Formula	Space group	Case	Functional	Remark	Result
Zr2CoPtCu2Sn2	P-4m2	-	r2SCAN	-	crystallographic density Dx 10.08 g cm⁻³; ⟨dNN⟩ 2.755 angstrom; a-axis length 4.493 angstrom; c 6.536 angstrom; mean Sn-site bond distance (CN = 14) 2.962 angstrom
SrSi7P10	P1	conduction electrons	HSE06 + SOC	-	300 K Seebeck coefficient when doped to 1e+18 carriers per cubic centimeter -414 μV/K; 300 K Seebeck coefficient when doped to 1e+19 carriers per cubic centimeter -228 μV/K; 300 K Seebeck coefficient when doped to 1e+20 carriers per cubic centimeter -106 μV/K; 300 K Seebeck coefficient when doped to 1e+21 carriers per cubic centimeter -35 μV/K
Pt5Cu	P-62m	-	HSE06	-	lowest zone-center optical phonon frequency (negative if imaginary) 18.66 cm^-1
fcc Ag(111)/X1-La2SiO5(100) stack	-	-	r2SCAN+rVV10 with HSE06 band edges	this method failed a lab check: a barrier's change between two metals on one substrate	barrier height ΦBn 2.91 eV; barrier height ΦBp 3.33 eV